DFT results

Nb4VRu in P4/mmm by DFT-PBEsol → unit-cell volume (Z = 1) 96.43 Å³, volume per atom 16.07 Å³
La2CoSi in R3m by DFT-HSE06 → unit cell volume (hexagonal axes) 346.7 Å³, number of atoms in the cell 12
K2TiBr4I2 in C2/m by SevenNet-l3i5 (machine-learned potential) → volume of the unit cell 663.6 Å³, number of formula units Z 2
calcite-type GaBO3 in R-3c by PET-OMAD-S (machine-learned potential) → unit cell volume (hexagonal axes, 30 atoms) 258.4 Å³
CaPt2Al2 in I4/mmm by DFT-r2SCAN → volume of the unit cell (10 atoms) 187.1 Å³
CaCu5-type YCo5 by DFT-PBE → unit cell volume (Z = 1) 82.80 Å³
TaTiN in P4/nmm by DFT-PBEsol → unit cell volume (6 atoms) 74.02 Å³, volume per atom 12.34 Å³
LuCo3O6 in C2/m by DFT-r2SCAN → cell volume V 209.4 Å³, number of atoms in the cell 20, volume per atom 10.47 Å³
LaNi2Ge2 in I4/mmm by DFT-PBEsol → conventional cell volume 168.8 Å³, number of formula units Z 2
In2Ga5As7 in R3m by DFT-PBE → cell volume (hexagonal axes) 1068 Å³, number of atoms in the cell 42, volume per atom 25.43 Å³
GeC in P63/mmc by GFN1-xTB (tight binding) (remark: doubtful: it relaxed to a cell whose proportions differ from the given one's by over 8%) → unit cell volume (4 atoms) 82.64 Å³
Al5AsTe2Se2 in Immm by PET-OMAD-S (machine-learned potential) → cell volume V 422.7 Å³, number of atoms in the cell 20, volume per atom 21.13 Å³